DFT results

SrMn4O8 (C2/m); HSE; optical permittivity ε_opt: 4.21; RI: 2.05; optical birefringence: 0.691; sub-bandgap reflectance: 0.119; electronic polarizability: 22.4 Å³ per formula unit